DFT results

With r²SCAN with HSE06 band edges, we obtain for a Ti interstitial in titanium(IV) oxide(B) in C2/m (remark: further charges may be stable) an unpaired-electron count n$_{unp}$ at a net charge of +4 of 0.00, an unpaired-electron count n$_{unp}$ at a net charge of +3 of 1 and an unpaired-electron count n$_{unp}$ at a net charge of +2 of 2. With r2SCAN, we obtain for orthorhombic Ga$_8$Sr$_3$ in Immm a ΔE$_f$ of -0.54 eV atom⁻¹. With DD-r²SCANH, we obtain for Ba3BPO3 in P63/mmc a calculated energy gap of 2.96 eV. With r²SCAN+rVV10, we obtain for cubic Sr$_6$Ge$_2$NF in Fm$\bar{3}$m an energy separation between the two highest valence bands of 0.00 eV. Calculations on rhombohedral Mn$_2$P$_3$O$_{12}$ in R$\bar{3}$ with HSE06 yield a max abs(m) in Mn atomic spheres of 2.64 μ_B and a max abs(m) in O atomic spheres of 0.18 μ_B. With MACE-MPA-0 (machine-learned potential), we obtain for delafossite PdCoO2 in R-3m a volume of 11.0 Å^3/atom. With r2SCAN, we obtain for orthorhombic Mo$_3$Sc in Immm a N_3d(E$_F$) of Sc in states/(eV·Sc atom) of 0.64 and a N_4d(E$_F$) of Mo in states/(eV·Mo atom) of 0.89. Calculations on tetragonal MnO$_2$ (manganese(IV) oxide) in P4$_2$/m with r²SCAN+U and HSE06 yield a largest ω$_{LO}$ among the polar modes of 800 cm⁻¹. Calculations on MgSnP2O7 in P-1 with r2SCAN yield an electron effective mass m* along a direction tilted 12° from the reciprocal axis b* of 0.81 m₀, an effective mass of electrons at an angle of 15° to the crystallographic a axis of 3.7 m₀ and a m$_e$* (13° from c*) of 4.8 m₀. Calculations on tetragonal HfCs$_2$Cl$_5$F in I4mm with HSE06 yield a calculated energy gap of 5.55 eV. With r2SCAN, we obtain for rhombohedral Au$_4$Y$_3$Ca in R$\bar{3}$m a CIELAB lightness of 70, a CIE 1976 a* coordinate of 10, a CIELAB b* (+ yellow, − blue) of 14 and a C* value in CIELAB color space of 17. With HSE06, we obtain for the (110) face of tetragonal MgCs$_3$H$_5$ in I4/mcm (Cs-terminated, with 2 H beneath, from the bulk band edges) an E$_{vac}$ − E$_{CBM}$ of 0.07 eV. Calculations on tetragonal AlAuSe$_2$ in P4$_2$/m with r²SCAN+rVV10 yield a maximum phonon frequency of 429 cm⁻¹, an arithmetic mean of the phonon frequencies of 169 cm⁻¹, a T$_D$ derived from the average phonon frequency of 323 K, a largest phonon DOS gap of 43 cm⁻¹, an energy of zero-point lattice vibrations of 31.4 meV per atom and a specific heat at constant volume at 298 K of 0.242 J/g·K. With r²SCAN+rVV10 shifted to the HSE06 gap, we obtain for monoclinic Ge$_4$SiSe$_6$ in Cc a n$_b$(589 nm) of 3.52, a refractive index n for 589 nm light polarised at 62° to the c axis of 3.54 and a 589 nm refractive index along an indicatrix axis inclined at 27° to a of 4.52. Calculations on orthorhombic SnTl$_2$I$_4$ in Cmmm with r²SCAN+rVV10 yield a Bader partial charge averaged over Tl sites of 0.59 e, a Bader partial charge averaged over Sn sites of 0.99 e and a Bader partial charge averaged over I sites of -0.54 e. With r2SCAN, we obtain for Ta2Cr2C3 in C2/m a largest local moment of 1.32 μ_B, a magnetization of 0.00 T, a modulus of the electron spin polarization P(E$_F$) of 0.00 % and an energy gain of the FM state over the most stable alternative spin configuration of -55 meV per magnetic atom. With r2SCAN, we obtain for orthorhombic Ir$_2$Y$_3$Si in Pnma a N(E$_F$) with SOC of 0.69 per eV per atom and a SOC-corrected cohesive energy of 5.83 eV atom⁻¹. With r²SCAN+rVV10, we obtain for ordered Cs₀.₂₅Rb₀.₅K₀.₂₅Br in P2/m, #10 a ⟨V$_{Bader}$⟩(Cs) of 39.1 Å3, a ⟨V$_{Bader}$⟩(Rb) of 29.8 Å3, a ⟨V$_{Bader}$⟩(K) of 23.8 Å3 and a ⟨V$_{Bader}$⟩(Br) of 49.0 Å3. Calculations on the (210) face of B1 strontium monotelluride (terminated by half a plane of SrTe, with SrTe beneath, from the bulk band edges) with r²SCAN+rVV10 yield a VBM depth below vacuum of 4.72 eV. With r2SCAN, we obtain for cubic CrPTe in P2$_1$3 a ⟨V$_{Bader}$⟩(Cr) of 11.6 Å3, a ⟨V$_{Bader}$⟩(P) of 21.8 Å3 and a ⟨V$_{Bader}$⟩(Te) of 27.6 Å3. With optB86b-vdW, we obtain for orthorhombic AlZnBa in Cmcm a volume of 30.0 Å^3/atom. Calculations on V2RuIr in Amm2 with r2SCAN yield a Ru-site V$_{zz}$ of -2.06 ×10²¹ V/m², an absolute value of the nuclear quadrupole coupling constant of ruthenium of 22.9 MHz and a position of the highest-frequency peak in the ruthenium NQR spectrum of 6.33 MHz. Calculations on LaUO2I2 in P4mm with r²SCAN+rVV10 yield a hull distance of 2 meV per atom, an atomization energy per atom of 5.94 eV atom⁻¹, a volumetric mass density of 7.17 g/cm3 and a formation enthalpy with spin-orbit coupling of -2.768 eV atom⁻¹. Calculations on orthorhombic GaPdYLa in Amm2 with r2SCAN yield an ε$_2$^inter(3 eV) of 9.1 and an ε$_2$^inter(5 eV) of 5.1.